| compound | space group | case | theory | remark | result |
|---|---|---|---|---|---|
| SSn3Ti5 | P6_3/mcm | - | r2SCAN | metallic, and in good metals electrons carry most of the heat | K/G 1.59; P-wave velocity VP 5.85 km/s; transverse acoustic velocity 3.42 km/s; mean sound velocity vm 3.80 km/s; Debye temperature 432 K; minimum lattice thermal conductivity 1.0 W/(m K) |
| CdInAlTe4 | I-4 | - | r2SCAN+rVV10 | - | mass density 5.38 g/cm^3; formation energy with respect to competing phases -4 meV atom⁻¹; cohesive energy 3.03 eV atom⁻¹ |
| BiFeO7Y2 | Imma | - | r2SCAN+U shifted to the HSE06 gap | - | long-wavelength limit of the optical refractive index n∞ 2.21; optical permittivity ε_opt 4.90; 589 nm refractive index 2.39; long-wavelength Δn 0.182; refractive-index anisotropy at 589 nm 0.220; direct optical absorption onset E_onset at 1 μm⁻¹ 2.47 eV |
| CaSnTeO6 | P-31c | - | r2SCAN | - | optical permittivity ε_opt 3.35; ε_ionic 5.64; refractive index n 1.83; optical birefringence 0.173; reflectivity below the band gap 0.086; αe 12.7 Å³ per formula unit |
| Hf3N2O3 (110) surface | Cmcm | 2 N termination above O | r2SCAN | - | ESS − EV (filled surface states) 0.29 eV; average surface stress (fxx + fyy)/2 (positive in tension) 1.5 N/m |
| Hg2MnTe3 | P3m1 | - | r2SCAN+rVV10 | - | Hg 5d electron count per atom (filled states) 10; occupied Hg 5d band centre relative to the VBM -6.98 eV; Mn 3d electron count per atom (filled states) 5.4; occupied Mn 3d band centre relative to the VBM -3.32 eV; Te 5s electron count per atom (filled states) 1.9; occupied Te 5s band centre relative to the VBM -11.27 eV |
| BiInO3 | R3c | conduction electrons | r2SCAN + SOC | - | absolute Seebeck coefficient S(T = 300 K) at doping level N = 1e+18 cm⁻³ -638 uV/K; absolute Seebeck coefficient S(T = 300 K) at doping level N = 1e+19 cm⁻³ -441 uV/K; absolute Seebeck coefficient S(T = 300 K) at doping level N = 1e+20 cm⁻³ -249 uV/K; absolute Seebeck coefficient S(T = 300 K) at doping level N = 1e+21 cm⁻³ -98 uV/K |
| AlAsGe2O16Ti4 | Pmma | - | r2SCAN | - | B0 229 GPa |